1. Na$_{3}$Ca$_{3}$Sb$_{2}$Bi (P$\bar{6}$2m, No. 189): PBEsol (remark: without LO-TO splitting) highest-frequency Γ mode without LO–TO splitting 223 1/cm
2. LaRbO$_{2}$ (R$\bar{3}$m, No. 166), n-type carriers: HSE06+SOC Seebeck coefficient S at T = 300 K and doping concentration 1e+18 cm⁻³ -541 uV/K, Seebeck coefficient S at T = 300 K and doping concentration 1e+19 cm⁻³ -344 uV/K, Seebeck coefficient S at T = 300 K and doping concentration 1e+20 cm⁻³ -160 uV/K, Seebeck coefficient S at T = 300 K and doping concentration 1e+21 cm⁻³ -45 uV/K
3. Re (0001) (P6$_{3}$/mmc) grown on CuGaS$_{2}$ (103) (I$\bar{4}$2d): r²SCAN+rVV10 (remark: this method failed a lab check: work of separation) work of interfacial separation 2.34 J/m²
4. HfTiSe4 (P2/m): r²SCAN+rVV10 energy above the hull (EAH) 15 meV atom⁻¹, cohesive energy per atom 5.14 eV atom⁻¹, density ρ 6.34 g cm⁻³, ΔE$_{f}$ with SOC -1.409 eV atom⁻¹
5. In$_{2}$Pt$_{4}$La$_{3}$Ge$_{2}$ (P$\bar{3}$m1, No. 164): r2SCAN spectral extent of optical hyperbolicity 0.00 eV, average interband dielectric loss factor ε″ over the 800–2500 nm band 41
6. A15 SnNb$_{3}$ (Pm$\bar{3}$n, No. 223), +2% uniaxial strain along [111], other dimensions held: MACE-MPA-0 (machine-learned potential) min. optical phonon freq. at Γ (imag. as negative) 77.32 1/cm
7. Lu$_{2}$B$_{2}$O$_{4}$SeS (Cm, No. 8): r2SCAN (remark: doubtful) reciprocal of the direction-averaged inverse hole effective mass 0.739 m0
8. Ga$_{3}$Pt$_{8}$Pr$_{3}$ (Immm, No. 71): r2SCAN atomic volume 19.4 Å³ per atom